{"compound": "Cs3PaTe4", "space_group": "Cmmm", "method": "r2SCAN+rVV10", "n-type DOS effective mass [m_0]": 11, "effective density of states in the conduction band at 300 K [cm^-3]": 9.7e+20, "spacing of the two lowest CBs [eV]": 0.00, "m_h [m_0]": 0.84, "hole DOS mass m_dh [m_0]": 0.79, "effective density of states for holes at T = 300 K [cm^-3]": 1.8e+19}
{"compound": "Th6IrCl15", "space_group": "Im-3m", "method": "r2SCAN+rVV10", "n-type DOS effective mass [m_0]": 5.2, "effective density of states in the conduction band at 300 K [cm^-3]": 3e+20, "spacing of the two lowest CBs [eV]": 0.16, "m_h [m_0]": 1.1, "hole DOS mass m_dh [m_0]": 5.2, "effective density of states for holes at T = 300 K [cm^-3]": 3e+20}
{"compound": "Li2TlSbCl6", "space_group": "R-3", "method": "r2SCAN+rVV10", "n-type DOS effective mass [m_0]": 1.8, "effective density of states in the conduction band at 300 K [cm^-3]": 6.3e+19, "spacing of the two lowest CBs [eV]": 0.13, "m_h [m_0]": 0.83, "hole DOS mass m_dh [m_0]": 0.81, "effective density of states for holes at T = 300 K [cm^-3]": 1.8e+19}
{"compound": "Li2TcF6", "space_group": "P4_2/mnm", "method": "r2SCAN", "n-type DOS effective mass [m_0]": 43, "effective density of states in the conduction band at 300 K [cm^-3]": 7e+21, "energy offset of the next same-spin conduction band [eV]": 0.00, "m_h [m_0]": 9.0, "hole DOS mass m_dh [m_0]": 8.5, "effective density of states for holes at T = 300 K [cm^-3]": 6.2e+20}
{"compound": "C3H8N4O2S", "space_group": "P2_1/c", "method": "r2SCAN+rVV10", "n-type DOS effective mass [m_0]": 7.1, "effective density of states in the conduction band at 300 K [cm^-3]": 4.8e+20, "spacing of the two lowest CBs [eV]": 0.00, "m_h [m_0]": 3.8, "hole DOS mass m_dh [m_0]": 5.1, "effective density of states for holes at T = 300 K [cm^-3]": 2.9e+20}
{"compound": "Hg3(BO3)2", "space_group": "R-3c", "method": "r2SCAN+rVV10", "n-type DOS effective mass [m_0]": 1.4, "effective density of states in the conduction band at 300 K [cm^-3]": 4.1e+19, "spacing of the two lowest CBs [eV]": 1.60, "m_h [m_0]": 3.3, "hole DOS mass m_dh [m_0]": 14, "effective density of states for holes at T = 300 K [cm^-3]": 1.3e+21}
{"compound": "CsBiIn2Cl6", "space_group": "R3", "method": "r2SCAN+rVV10", "n-type DOS effective mass [m_0]": 1.7, "effective density of states in the conduction band at 300 K [cm^-3]": 5.5e+19, "spacing of the two lowest CBs [eV]": 0.63, "m_h [m_0]": 4.6, "hole DOS mass m_dh [m_0]": 6.8, "effective density of states for holes at T = 300 K [cm^-3]": 4.5e+20}
{"compound": "CsH3As4O12", "space_group": "P1", "method": "r2SCAN", "n-type DOS effective mass [m_0]": 0.59, "effective density of states in the conduction band at 300 K [cm^-3]": 1.1e+19, "spacing of the two lowest CBs [eV]": 1.22, "m_h [m_0]": 15, "hole DOS mass m_dh [m_0]": 13, "effective density of states for holes at T = 300 K [cm^-3]": 1.2e+21}